DFT results

[DFT (LDA)] Al2B3As3Sb2 (Imm2), at 16 GPa: volume = 16 Å³ per atom
[r2SCAN+rVV10] Gd2PIBr (P3m1): energy of formation = -1.9 eV per atom
[the bands' velocities (r2SCAN, with PBEsol's spin-orbit correction)] Hf3ZnN (Cmcm), spin-orbit: if heavy: plasma energy in r2SCAN, with any correction for spin-orbit coupling = 3.84 eV
[r2SCAN+U] Cu3Cr2O8 (P-1): magnetisation = 0.076 T
[DFT-r2SCAN] Mg3Ga2Al3 (P63/mmc): mean Bader charge (Mg) = 1.50 e, mean Bader charge (Ga) = -1.87 e, mean Bader charge (Al) = -0.25 e
[r2SCAN+rVV10] Sr2NiRhGe2 (Ibam): interband ε2 (0.5 eV) = 31, interband ε2 (0.75 eV) = 30, interband ε2 (1 eV) = 29, interband ε2 (1.25 eV) = 21, interband ε2 (1.5 eV) = 17, interband ε2 (2 eV) = 11
[DFT-r2SCAN] HgAsO3 (P-31m): volume = 16 Å³ per atom
[DFT-r2SCAN] Bi6Cr2O15 (Ccc2): electronic permittivity = 4.80, ionic permittivity = 17.2, refractive index = 2.19, birefringence = 0.102, reflectance below the gap = 0.139, electronic polarisability = 49.0 Å³ per formula unit
[r2SCAN+rVV10] CrB-type YCo (Cmcm): shear modulus = 32 GPa, Young's modulus = 83 GPa
[DFT-r2SCAN] CsYMo2O8 (P2/c): energy above hull = 0.0 meV/atom, cohesive energy = 5.88 eV/atom, density = 4.63 g/cm³
[r2SCAN+rVV10] P63/mmc LaSeF(0001) on R-3m Bi2GeTe4(0001): work of separation = 0.27 J/m², shortest distance across = 3.38 Å, interface dipole = 0.24 eV
[DFT-r2SCAN] BaPdPtAl2 (P4/nmm): interband ε2 (0.5 eV) = 64, interband ε2 (0.75 eV) = 40, interband ε2 (1 eV) = 35, interband ε2 (1.25 eV) = 31, interband ε2 (1.5 eV) = 21, interband ε2 (2 eV) = 12
[r2SCAN+rVV10] Sr2CuO3 (Immm): largest atomic moment = 0.46 μB, magnetisation = 0.00 T, lead of parallel spins over the best other order = -74 meV per magnetic atom [observed: ordered moment = 0.06 μB (for Cu)]
[DFT-r2SCAN] W3Fe3N (Fd-3m): computed band gap = 0.0 eV
[DFT-r2SCAN] Ca3Hf3TaN8 (R-3m): magnetisation = 0.050 T, spin polarisation at Fermi level = -50 %
[DFT-PBEsol] B2PAs (P-4m2) (remark: doubtful): mean electronic relative permittivity = 9.693, long-wavelength refractive index (mean over directions) = 3.113
[DFT-HSE06] Rb2CoI4 (P21/m): computed band gap = 3.4 eV
[r2SCAN+U] Ni(SeO3)2 (P21/c): shear modulus = 34.4 GPa, Young's modulus = 83.9 GPa, Poisson ratio = 0.22, density = 4.43 g/cm³, hydrostatic bulk modulus = 45.1 GPa, universal anisotropy index = 3.0
[DFT-r2SCAN] MgTiZn2 (P4/mmm): mean interband ε2 from 800 to 2500 nm = 27
[DFT-HSE06] Al0.938Mo0.062N (P63mc), random alloy: computed band gap = 1.9 eV
[a learned potential (on structures that it relaxed and DFT didn't)] α-Mg2SiO4, ion: Cu, by: interstitial, directions: 1: migration barrier for interstitial Cu along the easiest path, by a learned potential = 0.982 eV
[DFT-r2SCAN] ScPdIn (P-62m): shear modulus = 34.8 GPa, Young's modulus = 94.0 GPa, Poisson ratio = 0.35, density = 7.61 g/cm³, hydrostatic bulk modulus = 102 GPa, universal anisotropy index = 0.68
[DFT-r2SCAN] Zr3NiRhIrAl3 (P-6): states at the Fermi level = 0.45 per eV per atom
[DFT-r2SCAN] HfMoN2 (Pnma): mean interband ε2 from 800 to 2500 nm = 18